According to r2SCAN, η-AuSn4 in Ccce has a unit cell volume (20 atoms) of 510.1 Å³ and a volume per atom of 25.51 Å³. According to r²SCANh, cubic Hf3N4 in I-43d has a volume of the conventional unit cell (28 atoms) of 300.7 Å³.